First-principles data

compound  symmetry  method  result
HgGeS  P2$_1$/m  r2SCAN+rVV10  unit-cell volume (6 atoms) 145.6 Å³; volume per atom 24.26 Å³
Li4CuNBr2  Immm  r2SCAN  unit-cell volume 275.3 Å³; number of atoms in the cell 16; volume per atom 17.21 Å³
Ti$_2$TaCu  P4/mmm  r2SCAN  unit-cell volume 64.16 Å³; number of formula units Z 1
zinc blende AlN  -  SCAN  unit-cell volume (8 atoms) 83.03 Å³
ordered Sn$_{0.1875}$Ge$_{0.75}$Si$_{0.0625}$  R3m  r2SCAN  unit-cell volume (hexagonal axes, 48 atoms) 1196 Å³; volume per atom 24.92 Å³
In$_6$PAs$_4$Sb  Pmm2  r2SCAN  unit-cell volume 348.9 Å³; number of atoms in the cell 12
Ti3Fe2In  P4/mmm  r2SCAN  unit-cell volume (6 atoms) 89.24 Å³
LuNiB$_4$  Cmmm  PBE  unit-cell volume 223.0 Å³; number of atoms in the cell 24